Computed values

[rVV10] C10H12P2O4 in P-1: average volume per atom = 10 Å³ per atom
[r2SCAN meta-GGA] CuCrHfS4 in Imma: B0 = 92 GPa
[r2SCAN meta-GGA] CaYNi2 in Amm2: lightness (L*) = 77, CIELAB a* = 1, CIE b* = -2, C* (CIELAB color) = 2
[PET-OMAD-S (machine-learned potential)] cubic Mg4O3Se in Pm-3m, cubic: VRH shear modulus G = 75.49 GPa, Hill-averaged Young's modulus = 184.1 GPa, highest zone-center phonon frequency of the computed cell = 552.3 1/cm, Poisson's ratio (Voigt–Reuss–Hill average) = 0.219, aggregate compressional wave velocity VP = 7.533 km s⁻¹, transverse wave speed cT in a polycrystalline solid = 4.518 km s⁻¹